Computed values

crystal	symmetry	method	result
NaCaZnScSi4O12	C2	DFT-r2SCAN	2p orbital population per O atom (occupied states) 5.2; occupied O 2p band centre relative to the VBM -2.76 eV
Ag4Au3In2	P-1	DFT-r2SCAN	5p orbital population per In atom (occupied states) 2.5; centroid of the occupied In 5p PDOS (EF = 0) -3.79 eV
Y3AmS6	P21/m, no. 11	DFT-r2SCAN	4d orbital population per Y atom (occupied states) 1.7; 6d orbital population per Am atom (occupied states) 1.9; 5f orbital population per Am atom (occupied states) 6.4; occupied Am 5f band centre relative to the VBM -0.89 eV; 3p orbital population per S atom (occupied states) 4.7; occupied S 3p band centre relative to the VBM -2.31 eV
La2AuZn2	C2/m, no. 12	DFT-r2SCAN	5d orbital population per La atom (occupied states) 2.5; centroid of the occupied La 5d PDOS (EF = 0) -1.80 eV; 4f orbital population per La atom (occupied states) 0.2; centroid of the occupied La 4f PDOS (EF = 0) -1.46 eV; 5d orbital population per Au atom (occupied states) 9.6; centroid of the occupied Au 5d PDOS (EF = 0) -4.99 eV